First-principles data

r²SCAN run on vulcanite copper monotelluride finished: D_calc = 6.57 g/cm^3, E_coh per atom = 3.16 eV/atom, density of states at the Fermi energy = 0.35 per eV per atom; vs measured: density = 7.1 g/cm³, cohesive energy = 578 kJ/mol (heats of formation)